{"compound": "PtSe2 on ZrNCl", "method": "r2SCAN+rVV10 with HSE06 band edges", "remark": "this method failed a lab check: barrier for holes", "hole barrier from the lower sheet into the upper [eV]": -1.57}
{"compound": "HfS2/WSTe heterobilayer", "method": "r2SCAN+rVV10 with HSE06 band edges", "remark": "unreliable, as it has next to no gap; this method failed a lab check: barrier for holes", "hole barrier from the lower sheet into the upper [eV]": 1.690}
{"compound": "HfSeS/ZrSSe heterobilayer", "method": "r2SCAN+rVV10 with HSE06 band edges", "remark": "this method failed a lab check: barrier for holes", "hole barrier from the lower sheet into the upper [eV]": -0.182}
{"compound": "PtTeS/HfSe2 heterobilayer", "method": "r2SCAN+rVV10 with HSE06 band edges", "remark": "this method failed a lab check: barrier for holes", "hole barrier from the lower sheet into the upper [eV]": 0.541}